Calculated properties

- SrZnAsO in P$\bar{3}$m1, trigonal: r2SCAN isotropic average of the static dielectric tensor 12.2, mean polar phonon frequency 45 meV, ⟨ħω_ph⟩ 25 meV
- CaSnO$_{3}$ in Cmcm, orthorhombic: r2SCAN isotropic average of the static dielectric tensor 12.5, mean polar phonon frequency 71 meV, ⟨ħω_ph⟩ 43 meV [lab value: CaSnO3 (Pnma): static permittivity = 14 (ceramic)]
- Th$_{3}$P$_{4}$ in I$\bar{4}$3d, cubic: r2SCAN isotropic average of the static dielectric tensor 34.5, mean polar phonon frequency 36 meV, ⟨ħω_ph⟩ 22 meV
- zinc-blende GaSb in F-43m: r2SCAN isotropic average of the static dielectric tensor 16.3, mean polar phonon frequency 29 meV, ⟨ħω_ph⟩ 18 meV [lab value: static permittivity = 15.7 (cubic)]